First-principles data

Ag2Pd (space group I4/mmm, No. 139) was studied in SCAN+rVV10, where its volume of the unit cell (6 atoms) equals 96.17 Å³.
SrSn3S4 (space group R3m) was studied in r²SCAN+rVV10, where its cell volume V (hexagonal axes) equals 635.3 Å³ and its number of formula units Z equals 3.
Within DFT-PBEsol, RuWCN (space group Amm2) is found to have a unit cell volume of 161.5 Å³ and a number of atoms in the cell of 16.
Within DFT-PBEsol, ordered La2AsTe0.5S0.5 (space group Imma, No. 74) is found to have a volume of the conventional unit cell of 915.2 Å³, a number of atoms in the cell of 32 and a volume per atom of 28.60 Å³.
NbO5V (space group P-1, No. 2) was studied in SevenNet-0+D3(BJ) (machine-learned potential), where its unit cell volume equals 158.0 Å³ and its number of formula units Z equals 2.
HgC4N3H5Cl2 (space group P21/m) was studied in r²SCAN+rVV10, where its cell volume equals 361.8 Å³, its number of formula units Z equals 2 and its volume per atom equals 12.06 Å³.
Mg3N4SnSr (space group Cm, No. 8) was studied in DFT-r2SCAN, where its cell volume V (18 atoms) equals 254.2 Å³.
Within SevenNet-l3i5 (machine-learned potential), AgPtZn2 (space group P4/mmm, No. 123) is found to have a unit cell volume of 61.34 Å³, a number of formula units Z of 1 and a volume per atom of 15.34 Å³.
CdHg3S3Te3Zn2 (space group Cm, No. 8) was studied in PET-OMat-S (machine-learned potential), where its cell volume V equals 702.0 Å³, its number of formula units Z equals 2 and its volume per atom equals 29.25 Å³.
Within PW91, ordered Cd0.5Zn0.5S0.5Se0.5 (space group R3m, No. 160) is found to have a unit cell volume (hexagonal axes) of 297.3 Å³ and a number of atoms in the cell of 12.
SnHgSe2 (space group P63mc) was studied in rVV10, where its conventional cell volume (Z = 2) equals 258.2 Å³.
Within r²SCAN+U, LaMn2O6Y (space group R3, No. 146) is found to have a cell volume V (hexagonal axes) of 354.0 Å³ and a number of formula units Z of 3.
C3HfNTi3 (space group Amm2, No. 38) was studied in DFT-r2SCAN, where its cell volume V (16 atoms) equals 169.4 Å³.
Within DFT-PBEsol, GeHf4O16Si2Sn (space group P-4m2, No. 115) is found to have a unit cell volume of 277.4 Å³ and a number of formula units Z of 1.
Ag2CuS3SeV (space group Cm, No. 8) was studied in vdW-DF3-opt2, where its cell volume V (Z = 2) equals 379.6 Å³.
CsRb2EuBi4 (space group Cmcm) was studied in PBE+U, where its volume of the unit cell equals 1462 Å³ and its number of atoms in the cell equals 32.
Within MACE-MPA-0 (machine-learned potential), LaRu2Zn (space group P6_3/mmc, No. 194) is found to have a volume of the conventional unit cell of 443.9 Å³ and a number of formula units Z of 6.
CoPdNi2Ge4 (space group Pm) was studied in DFT-PBEsol, where its volume of the conventional unit cell (8 atoms) equals 109.1 Å³ and its volume per atom equals 13.64 Å³.
As4Ca2F2Fe4K (space group I4/mmm, No. 139) was studied in DFT-r2SCAN, where its volume of the conventional unit cell equals 477.9 Å³ and its number of atoms in the cell equals 26.
Au was studied in DFT-PBE, where its unit-cell volume (4 atoms) equals 71.48 Å³.
Within DFT-PBE, ordered Hg0.5Zn0.5Te (space group P3m1, No. 156) is found to have a volume of the unit cell of 132.7 Å³ and a number of atoms in the cell of 4.
F36RhY11 (space group P1, No. 1) was studied in PBE0, where its unit-cell volume equals 561.1 Å³ and its number of atoms in the cell equals 48.
Within MACE-MPA-0 (machine-learned potential), AuBa2Sr (space group Amm2, No. 38) is found to have a volume of the conventional unit cell of 383.6 Å³, a number of atoms in the cell of 8 and a volume per atom of 47.95 Å³.
Within DFT-r2SCAN, AuPd4Ti4 (space group I4/mmm, No. 139) is found to have a unit-cell volume of 281.7 Å³ and a number of atoms in the cell of 18.
Within DFT-PBE, DyNiGe (space group Pnma) is found to have a unit-cell volume of 212.8 Å³, a number of formula units Z of 4 and a volume per atom of 17.73 Å³.
Within DFT (LDA), PPt2 (space group Fm-3m, No. 225) is found to have a unit-cell volume (Z = 4) of 181.7 Å³.
Within DFT-PBEsol, In (space group I4/mmm, No. 139) is found to have a cell volume V of 50.55 Å³ and a number of atoms in the cell of 2.
Within DFT-PBEsol, LaSiZr2 (space group Cmcm, No. 63) is found to have a volume of the conventional unit cell (Z = 4) of 376.2 Å³.
Within DFT (LDA), MoSi6Ti2 (space group C222, No. 21) is found to have a volume of the conventional unit cell (Z = 2) of 239.6 Å³.
Within DFT-r2SCAN, Os2Si2Th (space group I4/mmm, No. 139) is found to have a unit cell volume (10 atoms) of 174.2 Å³.
Within r²SCAN+U+rVV10, Cl6MnRbTi (space group C2/c, No. 15) is found to have a unit cell volume of 1038 Å³, a number of atoms in the cell of 36 and a volume per atom of 28.83 Å³.
Ag8KY (space group C2/m, No. 12) was studied in DFT-PBE, where its unit-cell volume (20 atoms) equals 455.2 Å³.